Computed values

P2 Pd2 Sr1 (space group I4/mmm, No. 139) by DFT-LDA -> volume of the conventional unit cell (Z = 2) 168.0 Å³
Mn3CoSn8 (space group P422) by HSEsol -> unit cell volume 249.9 Å³, number of formula units Z 1
Au3 Pd1 (space group I4/mmm, No. 139) by SevenNet-0 (machine-learned potential) -> unit cell volume 139.4 Å³, number of atoms in the cell 8
Ac3 Al1 Te6 (space group P21212, No. 18) by r²SCAN -> unit cell volume 1431 Å³, number of atoms in the cell 40, volume per atom 35.77 Å³